Calculated properties

Within vdW-DF-cx, rhombohedral NaTaS3 (space group #161) is found to have a cell volume (hexagonal axes, Z = 6) of 626.5 Å³ and a volume per atom of 20.88 Å³.
triclinic MgGa2SSe3 (space group #1) was studied in r2SCAN, where its cell volume equals 172.9 Å³ and its number of atoms in the cell equals 7.
Within SevenNet-0 (machine-learned potential), orthorhombic MgSi (space group #63) is found to have a cell volume (Z = 4) of 150.1 Å³.
Sn5C4Ge (space group Cm) was studied in PBEsol, where its cell volume (20 atoms) equals 358.7 Å³ and its volume per atom equals 17.93 Å³.
Within r2SCAN, cubic SnFe3 (space group #221) is found to have a cell volume of 56.33 Å³ and a number of atoms in the cell of 4.
Ba2N2Cl (space group C2/c) was studied in PET-OMat-S (machine-learned potential), where its cell volume equals 491.6 Å³ and its number of formula units Z equals 4.
tetragonal YHfIr2 (space group #123) was studied in r2SCAN, where its cell volume (Z = 1) equals 74.60 Å³.
orthorhombic Fe13Ge3 (space group #38) was studied in r2SCAN, where its cell volume (Z = 2) equals 391.0 Å³.
ZnIn2Te4 (space group I-4) was studied in rev-vdW-DF2, where its cell volume (Z = 2) equals 472.8 Å³.
Within r2SCAN, Cs3MgGe2Br9 (space group R3m) is found to have a cell volume (hexagonal axes) of 1592 Å³ and a number of formula units Z of 3.
cubic HfMnPtRh (space group #216) was studied in r2SCAN, where its cell volume (16 atoms) equals 259.6 Å³.
Within PBEsol, Th2GeTe (space group R-3m) is found to have a cell volume (hexagonal axes, 12 atoms) of 348.4 Å³.